YCrO3 (C2/c)
functional: r2SCAN+U
remark: has imaginary modes
most imaginary phonon frequency: -98 cm-1
frequency of the highest phonon mode: 757 cm-1
highest Γ-point LO phonon wavenumber: 754 cm-1

ScSe$_5$ (Cmcm)
functional: r2SCAN+rVV10
remark: has imaginary modes
most imaginary phonon frequency: -12 cm-1
frequency of the highest phonon mode: 327 cm-1

SrYAgSeS$_2$ (Cmcm)
functional: DFT (r2SCAN)
remark: has imaginary modes
most imaginary phonon frequency: -31 cm-1
frequency of the highest phonon mode: 290 cm-1
highest Γ-point LO phonon wavenumber: 287 cm-1

AgCuNi2F8 (Cmmm)
functional: r2SCAN+U
remark: has imaginary modes
most imaginary phonon frequency: -60 cm-1

CsRb$_2$Sb$_2$Cl$_9$ (P$\bar{3}$m1)
functional: r2SCAN+rVV10
remark: has imaginary modes
most imaginary phonon frequency: -33 cm-1
frequency of the highest phonon mode: 307 cm-1

Mg$_3$Sn(CO$_3$)$_4$ (R32)
functional: DFT (r2SCAN)
remark: has imaginary modes
most imaginary phonon frequency: -63 cm-1
frequency of the highest phonon mode: 1604 cm-1
highest Γ-point LO phonon wavenumber: 1604 cm-1

RbK2GdV2O8 (P-3m1)
functional: DFT (r2SCAN)
remark: has imaginary modes
most imaginary phonon frequency: -36 cm-1
frequency of the highest phonon mode: 996 cm-1
highest Γ-point LO phonon wavenumber: 992 cm-1

YAuSe$_2$ (P$\bar{4}$2$_1$m)
functional: DFT (r2SCAN)
remark: has imaginary modes
most imaginary phonon frequency: -7 cm-1
frequency of the highest phonon mode: 227 cm-1
highest Γ-point LO phonon wavenumber: 224 cm-1

CrSiO2 (P2/c)
functional: r2SCAN+U
remark: has imaginary modes
most imaginary phonon frequency: -98 cm-1

Ba$_4$YSbO$_8$ (Cmmm)
functional: DFT (r2SCAN)
remark: has imaginary modes
most imaginary phonon frequency: -46 cm-1
frequency of the highest phonon mode: 744 cm-1

In$_2$CrF$_4$ (P2/m)
functional: r2SCAN+U+rVV10
remark: has imaginary modes
most imaginary phonon frequency: -289 cm-1

indium orthoniobate (Cmmm)
functional: DFT (r2SCAN)
remark: has imaginary modes
most imaginary phonon frequency: -130 cm-1
frequency of the highest phonon mode: 826 cm-1
highest Γ-point LO phonon wavenumber: 823 cm-1